DFT results

potassium silver carbonate (KAgCO3) in Ibca, #73 / r2SCAN / S_vib at 50 K: 18.6 J/(mol K) / S_vib at 100 K: 52.8 J/(mol K) / S_vib at 200 K: 108.0 J/(mol K) / S_vib at 298 K: 147.0 J/(mol K) / S_vib at 600 K: 229.2 J/(mol K) / S_vib at 1000 K: 298.2 J/(mol K)